formula & space group & method & interband imaginary permittivity ε″ at 3 eV & interband imaginary permittivity ε″ at 5 eV \\
\hline
Pd₂AgGe₄ & R3̄m & r2SCAN & 10 & 6.0 \\